* PdTeO3 (space group C2/m): r2SCAN+rVV10 energy above the convex hull 98 meV/atom, cohesive energy (E_coh) 3.92 eV/atom, ρ_calc 6.17 g/cm^3, ΔE_f with SOC -0.810 eV/atom
* Tl2UTe2O8 (space group P-1): DFT-r2SCAN C44 11.6 GPa, C55 19.9 GPa, C66 16.6 GPa, C14 1.4 GPa, C15 5.0 GPa, C16 9.9 GPa